{"compound": "trigonal Cl7 Te1 Zr3", "space_group": "P3m1, no. 156", "method": "r²SCAN+rVV10", "avg. Bader charge (Zr) [e]": 1.91, "avg. Bader charge (Te) [e]": -0.84, "avg. Bader charge (Cl) [e]": -0.70}
{"compound": "monoclinic Bi1 La6 Sn2 Te3", "space_group": "C2/m, no. 12", "method": "r²SCAN+rVV10", "avg. Bader charge (La) [e]": 1.54, "avg. Bader charge (Sn) [e]": -1.79, "avg. Bader charge (Bi) [e]": -1.58, "avg. Bader charge (Te) [e]": -1.36}
{"compound": "rhombohedral As1 O24 P6 Ta3", "space_group": "R3, no. 146", "method": "r2SCAN meta-GGA", "avg. Bader charge (Ta) [e]": 3.18, "avg. Bader charge (As) [e]": 2.03, "avg. Bader charge (P) [e]": 3.91, "avg. Bader charge (O) [e]": -1.46}
{"compound": "Al5P3Se3", "space_group": "Pmm2", "method": "r2SCAN meta-GGA", "avg. Bader charge (Al) [e]": 2.20, "avg. Bader charge (P) [e]": -2.19, "avg. Bader charge (Se) [e]": -1.47}
{"compound": "orthorhombic As2 Na1 Rb2 Tl1", "space_group": "Ibam, no. 72", "method": "r²SCAN+rVV10", "avg. Bader charge (Rb) [e]": 0.73, "avg. Bader charge (Na) [e]": 0.80, "avg. Bader charge (Tl) [e]": 0.25, "avg. Bader charge (As) [e]": -1.26}
{"compound": "SrLa4As5", "space_group": "Immm", "method": "r²SCAN+rVV10", "avg. Bader charge (Sr) [e]": 1.42, "avg. Bader charge (La) [e]": 1.67, "avg. Bader charge (As) [e]": -1.62}
{"compound": "hexagonal Au1 Ge3 La5", "space_group": "P-62m, no. 189", "method": "r2SCAN meta-GGA", "avg. Bader charge (La) [e]": 1.28, "avg. Bader charge (Au) [e]": -1.03, "avg. Bader charge (Ge) [e]": -1.80}
{"compound": "Zr2AgAl", "space_group": "I4/mmm", "method": "r2SCAN meta-GGA", "avg. Bader charge (Zr) [e]": 0.99, "avg. Bader charge (Ag) [e]": -1.30, "avg. Bader charge (Al) [e]": -0.68}
{"compound": "triclinic C10H5Cl2NO2", "space_group": "P-1, no. 2", "method": "r²SCAN+rVV10", "avg. Bader charge (C) [e]": 0.31, "avg. Bader charge (H) [e]": 0.21, "avg. Bader charge (O) [e]": -1.22, "avg. Bader charge (N) [e]": -1.32, "avg. Bader charge (Cl) [e]": -0.21}
{"compound": "cubic Au1 In1 Ti1", "space_group": "F-43m, no. 216", "method": "r2SCAN meta-GGA", "avg. Bader charge (Ti) [e]": 1.49, "avg. Bader charge (Au) [e]": -1.79, "avg. Bader charge (In) [e]": 0.30}
{"compound": "orthorhombic Ag1 Br5 K2 Zn1", "space_group": "Cmc21, no. 36", "method": "r²SCAN+rVV10", "avg. Bader charge (K) [e]": 0.84, "avg. Bader charge (Ag) [e]": 0.50, "avg. Bader charge (Zn) [e]": 1.03, "avg. Bader charge (Br) [e]": -0.64}
{"compound": "orthorhombic B3 Co1 Ta1", "space_group": "Cmcm, no. 63", "method": "r2SCAN meta-GGA", "avg. Bader charge (Ta) [e]": 1.60, "avg. Bader charge (Co) [e]": 0.24, "avg. Bader charge (B) [e]": -0.61}
{"compound": "triclinic Nb2 O5", "space_group": "P1, no. 1", "method": "r2SCAN meta-GGA", "avg. Bader charge (Nb) [e]": 2.88, "avg. Bader charge (O) [e]": -1.15}
{"compound": "cubic Ga1 Ni1 Pt1 Ti1", "space_group": "F-43m, no. 216", "method": "r2SCAN meta-GGA", "avg. Bader charge (Ti) [e]": 1.53, "avg. Bader charge (Ni) [e]": -0.38, "avg. Bader charge (Pt) [e]": -1.53, "avg. Bader charge (Ga) [e]": 0.39}
{"compound": "monoclinic Au2 Cu3 Zn4", "space_group": "C2/m, no. 12", "method": "r2SCAN meta-GGA", "avg. Bader charge (Cu) [e]": 0.06, "avg. Bader charge (Au) [e]": -0.81, "avg. Bader charge (Zn) [e]": 0.37}
{"compound": "orthorhombic Br5 Cu1 Hg1 Tl2", "space_group": "Cmc21, no. 36", "method": "r²SCAN+rVV10", "avg. Bader charge (Tl) [e]": 0.69, "avg. Bader charge (Cu) [e]": 0.54, "avg. Bader charge (Hg) [e]": 0.75, "avg. Bader charge (Br) [e]": -0.53}
{"compound": "tetragonal Cu1 Si2 Ta1", "space_group": "P4/nmm, no. 129", "method": "r2SCAN meta-GGA", "avg. Bader charge (Ta) [e]": 1.03, "avg. Bader charge (Cu) [e]": -0.20, "avg. Bader charge (Si) [e]": -0.41}
{"compound": "ZnMnSe2", "space_group": "R3m", "method": "r2SCAN meta-GGA", "avg. Bader charge (Zn) [e]": 0.84, "avg. Bader charge (Mn) [e]": 1.12, "avg. Bader charge (Se) [e]": -0.98}
{"compound": "monoclinic Ba2 Ce1 Pa1 S6", "space_group": "P21/c, no. 14", "method": "r²SCAN+rVV10", "avg. Bader charge (Ba) [e]": 1.53, "avg. Bader charge (Ce) [e]": 1.88, "avg. Bader charge (Pa) [e]": 2.37, "avg. Bader charge (S) [e]": -1.22}
{"compound": "tetragonal Au5 Mg1 Zr4", "space_group": "P4/mmm, no. 123", "method": "r2SCAN meta-GGA", "avg. Bader charge (Mg) [e]": 1.60, "avg. Bader charge (Zr) [e]": 1.49, "avg. Bader charge (Au) [e]": -1.51}
{"compound": "TlAgPuS3", "space_group": "Cmcm", "method": "r2SCAN meta-GGA", "avg. Bader charge (Tl) [e]": 0.66, "avg. Bader charge (Ag) [e]": 0.32, "avg. Bader charge (Pu) [e]": 1.93, "avg. Bader charge (S) [e]": -0.97}
{"compound": "tetragonal As1 Co2 P1 Sr1", "space_group": "I4mm, no. 107", "method": "r2SCAN meta-GGA", "avg. Bader charge (Sr) [e]": 1.42, "avg. Bader charge (Co) [e]": 0.09, "avg. Bader charge (As) [e]": -0.77, "avg. Bader charge (P) [e]": -0.83}
{"compound": "tetragonal Br4 Cs2 I2 V1", "space_group": "I4/mmm, no. 139", "method": "r²SCAN+U+rVV10", "avg. Bader charge (Cs) [e]": 0.84, "avg. Bader charge (V) [e]": 1.68, "avg. Bader charge (I) [e]": -0.51, "avg. Bader charge (Br) [e]": -0.59}
{"compound": "rhombohedral C8H10CuNS", "space_group": "R3, no. 146", "method": "r²SCAN+rVV10", "avg. Bader charge (N) [e]": -1.09, "avg. Bader charge (H) [e]": 0.04, "avg. Bader charge (Cu) [e]": 0.46, "avg. Bader charge (C) [e]": 0.07, "avg. Bader charge (S) [e]": -0.35}